Simulation summary

## cubic LaPd2 in Fd-3m
PBEsol+DMFT results
Sommerfeld coefficient γ: 1.905 mJ/(mol K²)

## tetragonal In2TeS4 in I4/m
r2SCAN, harmonic, at constant volume results
Cv (r2SCAN, harmonic, T = 298 K): 161.7 J/(mol K)